Computed values

According to HISS, Sc3MnIn2 in P4/mmm (remark: doubtful; without LO-TO splitting) has a top zone-centre optical mode of 219 cm-1.
According to DFT (LDA), Mg4As2O in I4/mmm (remark: doubtful) has an orientationally averaged effective hole mass (harmonic average) of 0.354 m0.
According to DFT (r2SCAN), BaMg2Ag2In2 in R-3m has a reflectivity at 450 nm of 52 %, a reflectivity at 550 nm of 48 %, a reflectivity at 633 nm of 47 % and a reflectivity at 650 nm of 50 %.
According to DFT (r2SCAN), Ba2Pt7Zn12 in P-6 has a (ρλ)_max (worst transport axis) of 39.6 ×10⁻¹⁶ Ω m².